[r2SCAN+rVV10] ThHSe (No. 129): volume = 18.1 Å³/atom
[r2SCAN+U] layered Li2MnO3 (C2/m): lead of parallel spins with both orders on one structure = -0.4 meV per magnetic atom, change of the lead of parallel spins for each 1% more volume = 0.04 meV per magnetic atom, excess volume of parallel spins over the opposed order = 0.01 %, size of the moments with parallel spins over that in the opposed order = 1.00, size of the change in the lead of parallel spins for 1% more volume = 0.04 meV per magnetic atom, size of the change of volume that would bring the two orders level = 10.9 %
[PBE force theorem, mean field] IrCoMnSi (No. 216), transition: Curie: mean-field Curie temperature by the force theorem = 1229 K
[DD-r2SCANH with spin-orbit coupling] Cs2SnICl3 (Cm): excess of the least direct gap over the band gap by DD-r2SCANH = 0.03 eV
[r2SCAN+rVV10] trirutile Fe2TeO6: energy of formation = -1.49 eV/atom
[r2SCAN+rVV10] CuSi2P3 (No. 9): density = 3.32 g/cm³, cohesive energy = 4.34 eV/atom
[PBEsol+DMFT at 600 K] Fe(OH)Cl2·H2O (No. 1), double counting: following, kelvin: 600: magnetic ions' share of the states at the poorer edge of the gap by DMFT, taken as 0 if there is no gap or a wide band sets it = 33 %
[rev-vdW-DF2] AsSeI (Pnma): density = 5.38 g/cm³, energy above competing phases = 8 meV/atom
[WC] zincblende BP (No. 216): mean electron mass = 0.29 m_e; vs measured: electron mass 0.67 m_e (zincblende, 300 K)
[r2SCAN] U2BC2 (No. 63): density = 12.34 g/cm³, energy above competing phases = 22 meV/atom, cohesive energy = 6.87 eV/atom, states at Fermi level = 0.61 per eV per atom
[r2SCAN+rVV10] Cu2BaTe2 (No. 62): density = 6.81 g/cm³, energy above competing phases = 16 meV/atom, cohesive energy = 3.97 eV/atom
[PET-MAD, quasi-harmonic to first order (on a structure that the potential relaxed and DFT didn't)] Th2PtGe2 (P-3m1): mean linear thermal expansion at 300 K by a learned potential = 9.8 10⁻⁶/K, mean linear thermal expansion from 300 to 1000 K by a learned potential = 10.0 10⁻⁶/K, thermal expansion along a at 300 K by a learned potential = 9.7 10⁻⁶/K, thermal expansion along b at 300 K by a learned potential = 9.7 10⁻⁶/K, thermal expansion along c at 300 K by a learned potential = 10.0 10⁻⁶/K